{"compound": "Pb(001) on HfSi2(101) (C49 structure)", "method": "r2SCAN+rVV10", "interfacial work of separation [J/m^2]": 1.19, "work of adhesion (capped at twice the metal surface energy) [J/m^2]": 0.93, "contact angle [degrees]": 0, "interfacial separation [Å]": 2.17}
{"compound": "LiNpCl5", "space_group": "C2/c", "method": "r2SCAN+U", "mean net atomic charge of Li from Bader analysis [e]": 0.91, "mean net atomic charge of Np from Bader analysis [e]": 2.38, "mean net atomic charge of Cl from Bader analysis [e]": -0.66}
{"compound": "trigonal AgGaP₂Se₆", "space_group": "#163", "method": "r2SCAN+rVV10 and r2SCAN", "frequency of the strongest IR mode [cm⁻¹]": 423, "integrated intensity of the strongest infrared absorption band [km/mol]": 906, "sum of infrared (IR) band intensities [km/mol]": 2069, "highest LO frequency of the IR-active modes [cm⁻¹]": 441}
{"compound": "double perovskite Sr₂EuRuO₆", "method": "r²SCAN", "elastic modulus c44 [GPa]": 63.5, "elastic modulus c55 [GPa]": 53.6, "elastic modulus c66 [GPa]": 71.8, "elastic modulus c15 [GPa]": -6.0, "elastic modulus c25 [GPa]": 5.1, "elastic modulus c35 [GPa]": -2.4}